We ran r²SCAN on tetragonal HfGa<sub>2</sub>Ge [I4/mmm, #139] and found that its absorption of a small sphere in water (400 to 700 nm) is 8.5 μm²/μm³ and its absorption of a small sphere in water (700 to 1350 nm) is 4.0 μm²/μm³.
When tetragonal CaRh<sub>2</sub>Zn<sub>2</sub> [P4/mbm, #127] is calculated with r²SCAN, the absorption of a small sphere in water (400 to 700 nm) is 19 μm²/μm³ and the absorption of a small sphere in water (700 to 1350 nm) is 6.2 μm²/μm³.